[HSE06] UTiNb2O10 (space group Fddd): electronic dielectric constant = 4.46, refractive index (RI) = 2.11, Δn = 0.128, below-gap reflectance = 0.128, electronic part of the polarisability (αel) = 24.4 Å³ per formula unit
[r²SCAN] Fe3PdSb8 (space group P2/m) (remark: metallic, and in good metals electrons carry most of the heat): B/G = 1.46, longitudinal speed of sound = 4.45 km s⁻¹, transverse wave speed cT = 2.66 km s⁻¹, average sound velocity = 2.95 km s⁻¹, Debye characteristic temperature = 316 K, minimum lattice thermal conductivity = 0.71 W m-1 K-1